DFT results

When Na4Al3Ge3O12Cl sodalite (temperature: 300 K) is calculated with r2SCAN meta-GGA, the frequency ω at which the normalized cumulative κ_L reaches 50% is 38 1/cm and the frequency ω at which the normalized cumulative κ_L reaches 90% is 90 1/cm.
When LaPb3(100) on MgTa2O6(101) is calculated with r2SCAN+rVV10, the shortest nearest-neighbour distance across the interface is 2.30 Å and the interface dipole Δ is -0.56 eV.
We ran DFT-LDA on Li2Pb2PSb in R3m and found that its mean atomic volume is 25.6 Å³/atom.
We ran r2SCAN meta-GGA on MoWO6 in Pma2 (remark: doubtful) and found that its hole effective mass (harmonic mean over directions) is 1.542 m_0.
We ran r2SCAN+rVV10 with HSE06 band edges on 1L-SnS2 supported on 1T-TaS2 (remark: this method failed a lab check: a barrier's change between two contacts, against spectra) and found that its E_c − E_F at the interface is 0.343 eV and its E_F − E_v at the interface is 2.12 eV.
When tetragonal Y3Co4B4N3 in I4/mmm, no. 139 is calculated with r2SCAN meta-GGA, the interband contribution to ε_2 at 3 eV is 12 and the interband contribution to ε_2 at 5 eV is 5.0.
We ran HSE06 hybrid DFT on tetragonal MgMnSe2 in P4/nmm, no. 129 (4/4 SL) (remark: not the ground state) and found that its calculated electronic band gap is 1.17 eV.
When rhombohedral Y4Ir2Zn in R-3m, no. 166 is calculated with r2SCAN meta-GGA, the principal component of the electric field gradient at the zinc site is -0.28 ×10²¹ V/m², the EFG asymmetry parameter η at the Zn site is 0.00, the magnitude of e²qQ/h at the Zn site is 0.823 MHz and the highest zero-field quadrupole resonance frequency of the Zn nuclei is 0.247 MHz.